First-principles data

Crystal; Space group; Functional; Result
InGaS₃; P6₁; r2SCAN shifted to the HSE06 gap; "refractive index at long wavelengths 2.34; electronic permittivity 5.49; refractive index at 589 nm 2.46; birefringence at long wavelengths 0.008; birefringence at 589 nm 0.015; Abbe number 15"
YCu2Ga3; C2/m; r2SCAN; "mean Bader basin volume (Y) 16.0 Å³; mean Bader basin volume (Cu) 15.9 Å³; mean Bader basin volume (Ga) 17.2 Å³"